Ba$_2$YB$_2$O$_6$Cl in P2$_1$/m / optB88-vdW / computed widest gap near the Fermi level: 4.268 eV / computed gap between filled and empty levels: 4.268 eV
ZnS in P3m1, Bi dopant on a S site (site 7 of 8), on 1 of 24 sublattice sites / HLE16 / computed widest gap near the Fermi level: 1.751 eV / computed gap between filled and empty levels: 0.000 eV [lab value: undoped ZnS (β (cubic)): band gap 3.6 eV (direct)]